With r²SCAN+rVV10, we obtain for ZnLiRbBr4 in P2_1/m, #11 a Li NQCC (absolute value) of 0.071 MHz, a highest Li NQR frequency of 0.039 MHz, an EFG V_zz (Zn) of -2.99 ×10²¹ V/m², a quadrupole asymmetry parameter for zinc of 0.93, a Zn NQCC (absolute value) of 8.82 MHz and a highest Zn NQR frequency of 2.36 MHz.
Calculations on LaMgIrIn3 in Pmma with DFT-r2SCAN yield a Mg NQCC (absolute value) of 18.8 MHz and a highest Mg NQR frequency of 5.62 MHz.
Calculations on NiPt3Ge in Pnma with DFT-r2SCAN yield a Ge NQCC (absolute value) of 35.8 MHz and a highest Ge NQR frequency of 5.97 MHz.
With r²SCAN+U, we obtain for Co2SrBa2O6 in R-3m, #166 a Sr NQCC (absolute value) of 90.1 MHz, a highest Sr NQR frequency of 15.0 MHz, an EFG V_zz (Co) of 10.4 ×10²¹ V/m², a quadrupole asymmetry parameter for cobalt of 0.01, a Co NQCC (absolute value) of 105 MHz and a highest Co NQR frequency of 22.6 MHz.
With DFT-r2SCAN, we obtain for Ru2MgBa3O9 in P-3m1, #164 a Ru NQCC (absolute value) of 6.90 MHz and a highest Ru NQR frequency of 2.07 MHz.
Calculations on Zn3MgCa2 in P6_3/mmc, #194 with DFT-r2SCAN yield a Mg NQCC (absolute value) of 0.692 MHz, a highest Mg NQR frequency of 0.208 MHz, an EFG V_zz (Zn) of 1.18 ×10²¹ V/m², a quadrupole asymmetry parameter for zinc of 0.25, a Zn NQCC (absolute value) of 3.47 MHz and a highest Zn NQR frequency of 1.03 MHz.
With r²SCAN+rVV10, we obtain for La6InSb2Te3 in C2/m a Sb NQCC (absolute value) of 25.8 MHz and a highest Sb NQR frequency of 7.72 MHz.
With r²SCAN+rVV10, we obtain for C11H11ClN2O in P21 a Cl NQCC (absolute value) of 68.2 MHz and a highest Cl NQR frequency of 34.2 MHz.